Computed values

At the DFT-r2SCAN level, Sc4AgGa2Al in R-3m, rhombohedral shows a V_zz(Al) of -0.14 ×10²¹ V/m², a η of the EFG at Al of 0.00, an absolute value of eQV_zz/h at the aluminum nucleus of 0.490 MHz and a highest pure quadrupole resonance frequency of aluminum of 0.147 MHz.
According to r²SCAN+rVV10, Sr5Sn2Bi2 in Cmce, orthorhombic has a V_zz(Sn) of 3.97 ×10²¹ V/m², a η of the EFG at Sn of 0.40, a V_zz(Bi) of -8.70 ×10²¹ V/m², a η of the EFG at Bi of 0.52, an absolute value of eQV_zz/h at the bismuth nucleus of 88.7 MHz and a highest pure quadrupole resonance frequency of bismuth of 14.5 MHz.
At the DFT-r2SCAN level, InTi3N2 in P63/mmc, hexagonal shows a V_zz(In) of -21.5 ×10²¹ V/m², a η of the EFG at In of 0.00, an absolute value of eQV_zz/h at the indium nucleus of 401 MHz, a highest pure quadrupole resonance frequency of indium of 66.8 MHz, a V_zz(N) of 0.13 ×10²¹ V/m² and a η of the EFG at N of 0.00.
According to DFT-r2SCAN, Co12Ni17 in I-43m, cubic has a V_zz(Co) of -2.59 ×10²¹ V/m², a η of the EFG at Co of 0.32, an absolute value of eQV_zz/h at the cobalt nucleus of 26.4 MHz and a highest pure quadrupole resonance frequency of cobalt of 5.59 MHz.
At the r²SCAN+U level, RaLaNiRuO6 in I-4, tetragonal shows a V_zz(Ra) of -12.5 ×10²¹ V/m², a η of the EFG at Ra of 0.10, a V_zz(La) of -11.8 ×10²¹ V/m², a η of the EFG at La of 0.11, an absolute value of eQV_zz/h at the lanthanum nucleus of 58.5 MHz and a highest pure quadrupole resonance frequency of lanthanum of 12.5 MHz.
At the DFT-r2SCAN level, CaPt2Ga2 in P4/nmm, tetragonal shows a V_zz(Ca) of 1.40 ×10²¹ V/m², a η of the EFG at Ca of 0.00, an absolute value of eQV_zz/h at the calcium nucleus of 1.39 MHz and a highest pure quadrupole resonance frequency of calcium of 0.297 MHz.
According to DFT-r2SCAN, Zr2V3Si in P63/mmc has a V_zz(Zr) of -5.58 ×10²¹ V/m², a η of the EFG at Zr of 0.10, an absolute value of eQV_zz/h at the zirconium nucleus of 23.8 MHz, a highest pure quadrupole resonance frequency of zirconium of 7.12 MHz, a V_zz(V) of -2.86 ×10²¹ V/m² and a η of the EFG at V of 0.35.
According to DFT-r2SCAN, Ca2Au3Ga4Sn in P-4m2, tetragonal has a V_zz(Ca) of 1.73 ×10²¹ V/m², a η of the EFG at Ca of 0.18, an absolute value of eQV_zz/h at the calcium nucleus of 1.71 MHz, a highest pure quadrupole resonance frequency of calcium of 0.365 MHz, a V_zz(Sn) of -12.7 ×10²¹ V/m² and a η of the EFG at Sn of 0.00.
At the DFT-r2SCAN level, Na2Hf(BO3)2 in R-3, rhombohedral shows a V_zz(O) of -6.01 ×10²¹ V/m², a η of the EFG at O of 0.89, an absolute value of eQV_zz/h at the oxygen nucleus of 3.72 MHz and a highest pure quadrupole resonance frequency of oxygen of 1.00 MHz.
At the DFT-r2SCAN level, Zr6RhN in P-1, triclinic shows a V_zz(Rh) of 13.1 ×10²¹ V/m², a η of the EFG at Rh of 0.24, a V_zz(N) of 1.31 ×10²¹ V/m², a η of the EFG at N of 0.73, an absolute value of eQV_zz/h at the nitrogen nucleus of 0.649 MHz and a highest pure quadrupole resonance frequency of nitrogen of 0.605 MHz.
According to r²SCAN+rVV10, Cs2RhO3 in Cmcm, orthorhombic has a V_zz(Rh) of -27.1 ×10²¹ V/m² and a η of the EFG at Rh of 0.45.
According to r²SCAN+rVV10, Tl3Re2OBr10 in I4/mmm, tetragonal has a V_zz(Re) of 25.6 ×10²¹ V/m², a η of the EFG at Re of 0.44, an absolute value of eQV_zz/h at the rhenium nucleus of 1199 MHz, a highest pure quadrupole resonance frequency of rhenium of 347 MHz, a V_zz(O) of -3.66 ×10²¹ V/m² and a η of the EFG at O of 0.14.
According to DFT-r2SCAN, AgMgUS4 in Imma, orthorhombic has a V_zz(Ag) of -6.02 ×10²¹ V/m², a η of the EFG at Ag of 0.02, a V_zz(Mg) of 0.50 ×10²¹ V/m², a η of the EFG at Mg of 0.22, an absolute value of eQV_zz/h at the magnesium nucleus of 2.39 MHz and a highest pure quadrupole resonance frequency of magnesium of 0.709 MHz.
According to DFT-r2SCAN, Sr4Mg3Al5 in P63/mmc, hexagonal has a V_zz(Mg) of 0.98 ×10²¹ V/m², a η of the EFG at Mg of 0.40, an absolute value of eQV_zz/h at the magnesium nucleus of 4.72 MHz and a highest pure quadrupole resonance frequency of magnesium of 1.38 MHz.
According to DFT-r2SCAN, Ni5ZnGa2 in Cmmm has a V_zz(Zn) of -3.91 ×10²¹ V/m², a η of the EFG at Zn of 0.87, an absolute value of eQV_zz/h at the zinc nucleus of 11.5 MHz, a highest pure quadrupole resonance frequency of zinc of 3.12 MHz, a V_zz(Ga) of 0.78 ×10²¹ V/m² and a η of the EFG at Ga of 0.02.
At the DFT-r2SCAN level, CaBi(BO3)2 in R-3 shows a V_zz(Ca) of -2.14 ×10²¹ V/m², a η of the EFG at Ca of 0.00, an absolute value of eQV_zz/h at the calcium nucleus of 2.11 MHz, a highest pure quadrupole resonance frequency of calcium of 0.452 MHz, a V_zz(Bi) of -2.57 ×10²¹ V/m² and a η of the EFG at Bi of 0.00.